Simulation summary

Al47PbSi16 (I4/mmm); r²SCAN; cell volume V 2003 Å³; number of formula units Z 2; volume per atom 15.65 Å³
InAl3Ga2N6 (Pm); TPSS; conventional cell volume 140.4 Å³; number of atoms in the cell 12
rhombohedral Cd2InN (R-3m); r²SCAN; conventional cell volume (hexagonal axes, 12 atoms) 225.4 Å³; volume per atom 18.78 Å³
orthorhombic ZrNiIr (Imma); r²SCAN; unit cell volume 182.9 Å³; number of atoms in the cell 12
rhombohedral Zr5Se8 (R-3m); GGA-PBEsol; cell volume (hexagonal axes, 39 atoms) 890.0 Å³; volume per atom 22.82 Å³
tetragonal IrCoNiSi6 (I4mm); SevenNet-l3i5 (machine-learned potential); volume of the conventional unit cell 249.1 Å³; number of formula units Z 2
rhombohedral Mg2Pb3S3Se2 (R-3m); r²SCAN; cell volume V (hexagonal axes) 722.2 Å³; number of formula units Z 3
InTe3 (Cmcm); r²SCAN+rVV10; conventional cell volume (Z = 4) 491.4 Å³
K4HClBr2 (P2/m); r²SCAN; unit cell volume 256.0 Å³; number of formula units Z 1; volume per atom 32.01 Å³
tetragonal Lu2MgSe4 (I-4m2); r²SCAN+rVV10; cell volume (14 atoms) 340.5 Å³
caesium silver bismuth chloride double perovskite; LDA; cell volume (40 atoms) 1167 Å³
Ti8Nb (I4/mmm); r²SCAN; cell volume 313.6 Å³; number of atoms in the cell 18
trigonal Zr2TaC3 (P-3m1); GGA-PBEsol; unit cell volume (Z = 1) 72.35 Å³
NbReSTe3 (P3m1); r²SCAN+rVV10; cell volume V (Z = 1) 145.9 Å³
tetragonal Ti3AuGa2 (P4/mmm); r²SCAN; unit cell volume 95.34 Å³; number of formula units Z 1
triclinic HfZrBr2Cl6 (P1); PET-OMAD-S+D3(BJ) (machine-learned potential); unit-cell volume 266.2 Å³; number of formula units Z 1; volume per atom 26.62 Å³
cubic ordered Cd0.75Hg0.25Te (Pm-3m); r²SCAN; unit cell volume 225.4 Å³; number of atoms in the cell 8
tetragonal Zr2GeSiO8 (I-4); GGA-PBEsol; unit-cell volume 242.5 Å³; number of formula units Z 2
rhombohedral Li2TlAsI6 (R-3); MS-B86bl; unit cell volume (hexagonal axes, 30 atoms) 1212 Å³
orthorhombic Mn2GeO6 (Cmmm); r²SCAN; unit cell volume 331.9 Å³; number of formula units Z 4; volume per atom 9.220 Å³
B1 lead monosulfide; LDA; volume of the unit cell (Z = 4) 195.8 Å³
tetragonal CdTaN2 (I41/amd); r²SCAN; cell volume (Z = 4) 190.0 Å³; volume per atom 11.88 Å³
monoclinic Zr3Pt2Ni (P21/m); SevenNet-l3i5 (machine-learned potential); cell volume V 223.3 Å³; number of formula units Z 2
orthorhombic AgGe2P3 (Imm2); r²SCAN+rVV10; unit cell volume (12 atoms) 248.4 Å³
Na2ZnHfO4 (C2/m); r²SCAN; volume of the conventional unit cell 184.3 Å³; number of atoms in the cell 16
monoclinic KInS2 (C2/c); RPBE; unit cell volume (64 atoms) 2001 Å³; volume per atom 31.27 Å³
tetragonal BaCaZr2O6 (P4/mmm); GGA-PBEsol; cell volume (10 atoms) 142.4 Å³
orthorhombic Sn3Si2 (Imm2); GGA-PBEsol; cell volume 558.0 Å³; number of formula units Z 4
monoclinic SnGeSi4 (Cm); r²SCAN; volume of the unit cell 271.3 Å³; number of atoms in the cell 12; volume per atom 22.61 Å³
monoclinic GeSiN2O (Cc); SevenNet-0+D3(BJ) (machine-learned potential); unit cell volume (Z = 4) 256.8 Å³
Pt3Zn (I4/mmm); PET-OMat-S (machine-learned potential); cell volume 122.0 Å³; number of atoms in the cell 8
trigonal PdTl2F6 (P-3m1); BEEF-vdW; conventional cell volume (9 atoms) 167.7 Å³